Calculated properties

At the HSE06 level, orthorhombic Yb2CdSb2 in Cmc21, No. 36 shows a calculated bandgap energy of 0.0 eV.

According to vdW-DF2, hexagonal LaY3 in P-6m2, No. 187 (constrained to the LaSc3 lattice) has a calculated bandgap energy of 0.0 eV.

According to HSE06, cubic TiFeIrAl in F-43m, No. 216 has a calculated bandgap energy of 1.6 eV.

According to HSE06, monoclinic Cs3YTh2S6 in C2/m, No. 12 has a calculated bandgap energy of 0.0 eV.

According to HSE06, hexagonal CsUS3 in P63/mmc, No. 194 has a calculated bandgap energy of 1.8 eV.

According to HSE06, monoclinic Cu2GeO3 in Cc, No. 9 has a calculated bandgap energy of 1.6 eV.

According to HSE06, tetragonal LaW2Al4 in I4/mmm, No. 139 has a calculated bandgap energy of 0.0 eV.

At the LDA level, NaTmSe2 in R-3m shows a calculated bandgap energy of 0.0 eV.

At the r2SCAN level, rhombohedral EuNi5In in R-3m, No. 166 shows a calculated bandgap energy of 0.0 eV.

According to HSE06, cubic LiBC4N4 in P-43m, No. 215 has a calculated bandgap energy of 8.1 eV.

At the HSE06 level, orthorhombic BaSiO3 in P212121, No. 19 shows a calculated bandgap energy of 6.4 eV.

According to DD-r2SCANH with spin-orbit coupling, hexagonal CdS in P63/mmc, No. 194 has a calculated bandgap energy of 1.4 eV. Experimentally, CdS (phase not stated) has a band gap of 2.4 eV (direct, bulk).

At the HSE06 level, tetragonal Ag6SiO4(SO4) in I41/amd, No. 141 shows a calculated bandgap energy of 0.9 eV.

According to DD-r2SCANH, monoclinic Ag2Au2SnPbO4 in C2, No. 5 ((001)-plane biaxial strain: +1%) has a calculated bandgap energy of 1.8 eV.

At the r2SCAN level, orthorhombic ZnGa2Sn in Cmcm, No. 63 shows a calculated bandgap energy of 0.0 eV.

According to PBEsol+DMFT, rhombohedral Cr2Se3 in R-3c, No. 167 has a calculated bandgap energy of 0.4 eV.